Simulation summary

| compound | symmetry | case | theory | result |
|---|---|---|---|---|
| LaZn2Ga2 | I4/mmm | - | r2SCAN meta-GGA | number of 5d electrons per lanthanum atom in filled states 2.5; centre of gravity of the occupied La 5d states with respect to the Fermi energy -2.20 eV; number of 4f electrons per lanthanum atom in filled states 0.2; centre of gravity of the occupied La 4f states with respect to the Fermi energy -1.59 eV; number of 3d electrons per zinc atom in filled states 9.9; centre of gravity of the occupied Zn 3d states with respect to the Fermi energy -7.54 eV |
| tetragonal FeO10Si4Sr | P4/ncc, No. 130 | - | r2SCAN+U | E_hull 1 meV atom⁻¹; ρ 3.17 g/cc |
| tetragonal Cd2STe | P-4m2, No. 115 | temp. 300 K | r2SCAN+rVV10 | median mean free path (MFP) of heat-conducting phonons 76 nm; median group velocity of heat-carrying phonons 1.6 km/s; median phonon lifetime (heat-carrying modes) 47 ps |
| cubic La2O7Zr2 | Fd-3m, No. 227 | point defect Ce_La | r2SCAN with HSE06 band edges | zero-phonon transition energy for hole capture by the q = 0 defect 2.82 eV; Franck–Condon shift for hole capture at charge 0 0.88 eV; average phonon energy for hole capture in charge state 0 58 meV; lower-bound estimate of the Huang–Rhys parameter S for hole trapping in charge state 0 15.2; classical hole capture barrier from the configuration coordinate diagram (initial charge 0) 1.07 eV; PL band maximum ħω_max for radiative capture of a VBM hole in charge state 0 1.94 eV |